Computed values

crystal & symmetry & functional & cell volume V (Z = 4) [Å³] \\
\hline
orthorhombic Pd$_{3}$CaGe & Imma, orthorhombic & DFT (PBEsol) & 355.9 \\